- BaMgBiSb (I4/mmm, no. 139): r2SCAN+rVV10 reflectance dip wavelength 650 nm, reflectivity at the dip wavelength 18 %
- CePaN2 (R-3m, no. 166): r2SCAN reflectance dip wavelength 480 nm, reflectivity at the dip wavelength 24 %
- Na2CdPb (F-43m): r2SCAN reflectance dip wavelength 410 nm, reflectivity at the dip wavelength 58 %
- YMg4In2 (P42/mnm): r2SCAN reflectance dip wavelength 460 nm, reflectivity at the dip wavelength 59 %